MACE-MPA-0 (machine-learned potential) gives NbO (Pm-3m) a unit cell volume (Z = 3) of 76.71 Å³. r2SCAN+rVV10 gives CaMgSb2 (Pnma) a cell volume V (16 atoms) of 441.0 Å³. MACE-MPA-0 (machine-learned potential) predicts that HfZrO2STe (P21) has a volume of the conventional unit cell of 201.3 Å³ and a number of atoms in the cell of 12. LDA gives Ba3Mg2As4 (C2/m) a unit cell volume of 508.4 Å³ and a number of atoms in the cell of 18.